Computed values

Within r²SCAN, the (201) surface plane of ZnIrTi$_{6}$ (Pm-3, #200) is found to have an E$_{vac}$ − E$_{F}$ of 3.92 eV. Within r2SCAN with spin–orbit coupling, holes in NiAs-type MgTe (P63/mmc) (remark: The undoped crystal's own electrons and holes change the coefficient by 10 μV/K or more up to 10¹⁸ per cm³ at 900 K, and the second set's often at heavier doping and lower temperature too. Those values hang on the gap, and on giving electrons and holes the same relaxation time. r2SCAN usually makes a gap too narrow. HSE06 gives these bands a gap of 1.24 eV) is found to have a maximum PF/τ at 300 K with a Seebeck coefficient of at least 100 μV/K in magnitude of 6.0 ×10¹⁰ W/(m K² s). Within r²SCAN, Ca$_{5}$Ge$_{2}$P$_{6}$ (Pbam, #55) is found to have an rms displacement of P along the a axis at 298 K of 0.088 angstrom, a u$_{rms}$(P) along b at 298 K of 0.092 angstrom and an rms displacement of P along c at 298 K of 0.089 angstrom. Within r²SCAN, Zn$_{17}$ZrHf (R3m, #160) is found to have a Fermi-level DOS projected onto Hf 5d orbitals (per eV per Hf atom) of 0.88, a Fermi-level DOS projected onto Zr 4d orbitals (per eV per Zr atom) of 0.97 and a Fermi-level DOS projected onto Zn 3d orbitals (per eV per Zn atom) of 0.006. Within r2SCAN+rVV10 with HSE06 band edges, interstitial H in LaPS4 (I41/acd) (remark: further charges may be stable) is found to have a trap level E$_{t}$ − E$_{v}$ (+/−) of 2.40 eV and a trap depth E$_{c}$ − E$_{t}$ (+/−) of 1.14 eV. Al$_{5}$Zn$_{3}$Sr$_{2}$ (Ibam, #72) was studied in r²SCAN, where its mean Bader basin volume V$_{Bader}$ of Sr equals 19.1 Å3, its mean Bader basin volume V$_{Bader}$ of Zn equals 24.9 Å3 and its mean Bader basin volume V$_{Bader}$ of Al equals 19.0 Å3. TlAgTcBr6 (P312) was studied in r2SCAN+rVV10, where its VB1–VB2 splitting in the spin channel of the VBM equals 0.05 eV. Within PBEsol, a neutral Mn self-interstitial (Mn$_\text{i}$) in Al$_{8}$Mn$_{4}$La (I4/mmm, #139) (26-atom cell, from the pure elements) (remark: not the ground state; doubtful) is found to have a defect formation enthalpy ΔH$_{f}$ of 1.76 eV.